Compound, Symmetry, Case, Theory, Remark, Result
YAg₃Pd₈Bi₄ intermetallic, I4/mmm, -, MS0, doubtful: it includes the strain energy of another functional's geometry, energy of mixing from YPd2Bi and AgPd2Bi in the P4/mmm structure -4.185 meV/atom
KInBr3, P-3, electrons, r²SCAN + spin-orbit coupling, -, Seebeck coefficient at 600 K (doping 1e+18 per cm³) -576 μV/K; Seebeck coefficient at 600 K (doping 1e+19 per cm³) -378 μV/K; Seebeck coefficient at 600 K (doping 1e+20 per cm³) -189 μV/K
rocksalt HfN, -, +5.4% shear strain between [110] and [001], LAK, doubtful, energy relative to the unstrained cell 12.42 meV/atom
BaIrB (barium iridium boride), Cmce, -, r2SCAN, -, mean Bader basin volume (Ba) 26.4 Å³; mean Bader basin volume (Ir) 26.7 Å³; mean Bader basin volume (B) 11.6 Å³
CaIn2P2, P63/mmc, "(10-10) surface, ending in In (out of InP) over P (out of InP) and Ca", r2SCAN, -, calculated gap at face 0.00 eV
InNbO₄ (indium niobium oxide), Pnc2, +2.4% biaxial strain in the (001) plane, r²SCAN+D3(BJ), -, static permittivity 21.5
"crystalline PtTa electrode on HfSiO₄, with 2 O/nm² at the interface", -, -, r2SCAN, a learned potential made the glass; this method failed its lab check, effective work function 4.564 eV
BaTaNbSe₄ (barium tantalum niobium selenide), Pbcm, "temperature: 600, bands: hse06, carriers: holes, doping: 19", phonons at Γ and the response to a field (r²SCAN), -, "static permittivity, as AMSET was given it 14.8; polar phonon's effective energy 15 meV"
Sr2(NO3)(OH)3, P-62m, holes, r²SCAN + spin-orbit coupling, "The holes are so heavy that they may hop rather than move in bands, which the calculation assumes", Seebeck coefficient at 300 K (doping 1e+18 per cm³) 785 μV/K; Seebeck coefficient at 300 K (doping 1e+19 per cm³) 586 μV/K; Seebeck coefficient at 300 K (doping 1e+20 per cm³) 388 μV/K; Seebeck coefficient at 300 K (doping 1e+21 per cm³) 192 μV/K
SrSn₃Se₄ (strontium tin selenide), Pm, -, r²SCAN+rVV10, -, density 5.66 g/cm³; energy above competing phases 31 meV/atom; cohesive energy 3.80 eV/atom
La₂SbSe, Imma, -, SevenNet-0 (machine-learned potential), -, bulk modulus 58 GPa
ordered WTe₀.₅Se₁.₅, P6̄m2, -, r²SCAN+rVV10, -, mean Bader basin volume (W) 14.9 Å³; mean Bader basin volume (Te) 27.7 Å³; mean Bader basin volume (Se) 24.5 Å³